Simulation summary

Calculations on C15 PuNi2 (Fd-3m) with AM05 (remark: doubtful: the run may have ended in a false, metastable or unconverged electronic or spin state) yield an average DOS within approximately ±0.2 eV of the Fermi level of 3.132 states/eV per atom and a max. atomic spin moment ms of 0.000 Bohr magnetons. Calculations on Ti2AlN (P63/mmc) ([1-100] axis strained by +2%, remaining dimensions unchanged) with HLE17 yield an average DOS within approximately ±0.2 eV of the Fermi level of 0.538 states/eV per atom. Calculations on BaRuAs (P4/nmm) (biaxially strained by +1% in the (001) plane) with WC (remark: doubtful: it relaxed to a cell whose proportions differ from the given one's by over 8%) yield an average DOS within approximately ±0.2 eV of the Fermi level of 0.771 states/eV per atom, an E_strain of 1.897 meV/atom and an average in-plane stress (σxx + σyy)/2 (tensile > 0) of 0.998 GPa. Calculations on Pt7Cu (Fm-3m) (under 5 GPa) with WC yield an average DOS within approximately ±0.2 eV of the Fermi level of 1.176 states/eV per atom. With PBEsol, we obtain for WC-type MoC ((0001) biaxial strain, ε∥ = +1.5%, ε⊥ = 0) an average DOS within approximately ±0.2 eV of the Fermi level of 0.220 states/eV per atom, a mean Fermi velocity ⟨vF⟩ of 5.573 10⁵ m/s, an E_strain of 12.08 meV/atom and an average in-plane stress (σxx + σyy)/2 (tensile > 0) of 12.16 GPa. Calculations on Sc3NiGa3Ge2 (P-62m) with LDA yield an average DOS within approximately ±0.2 eV of the Fermi level of 0.523 states/eV per atom. Calculations on Zr2Al (I4/mcm) with r2SCAN+SOC yield an average DOS within approximately ±0.2 eV of the Fermi level of 1.045 states/eV per atom. With HSE06, we obtain for BaMgGa (P4/nmm) (in the BaMgSi lattice) an average DOS within approximately ±0.2 eV of the Fermi level of 0.663 states/eV per atom. Calculations on TiNb5 (Cmmm) (under 7.5 GPa) with r2SCAN yield an average DOS within approximately ±0.2 eV of the Fermi level of 1.414 states/eV per atom. With HSE06, we obtain for CoIrGe2 (Pmc21) (in the RuIrGe2 lattice) an average DOS within approximately ±0.2 eV of the Fermi level of 0.242 states/eV per atom, a spin polarization ratio near the Fermi energy of 5.40 % and a max. atomic spin moment ms of 1.318 Bohr magnetons. With r2SCAN, we obtain for NiAuSn2 (P21/m) an average DOS within approximately ±0.2 eV of the Fermi level of 0.321 states/eV per atom. Calculations on Cu4MnTe4 (I-42m) with AM05 yield an average DOS within approximately ±0.2 eV of the Fermi level of 0.454 states/eV per atom, a spin polarization ratio near the Fermi energy of 32.97 % and a max. atomic spin moment ms of 3.624 Bohr magnetons. With PBEsol, we obtain for SrMnP (P4/nmm) (under 3 GPa) an average DOS within approximately ±0.2 eV of the Fermi level of 0.610 states/eV per atom, a spin polarization ratio near the Fermi energy of -33.88 %, a max. atomic spin moment ms of 1.548 Bohr magnetons, an E_MAE (easy axis > 0) of 0.102 meV/atom, a uniaxial magnetocrystalline anisotropy constant Ku (positive for easy axis) of 0.809 MJ/m³ and a μ_orb of the most magnetic element of 0.022 Bohr magnetons. With HSE06, we obtain for Au3Al2 (R-3m) an average DOS within approximately ±0.2 eV of the Fermi level of 0.292 states/eV per atom. Calculations on Cu3In2Ge (Amm2) with vdW-DF-C09 yield an average DOS within approximately ±0.2 eV of the Fermi level of 0.344 states/eV per atom. Calculations on Cu3AsS4 (I-42m) ([100] axis strained by +3%, remaining dimensions unchanged) with r2SCAN yield an average DOS within approximately ±0.2 eV of the Fermi level of 0.108 states/eV per atom, an E_strain of 5.512 meV/atom and a longitudinal stress in uniaxial tension (+) or compression (−) of 3.156 GPa.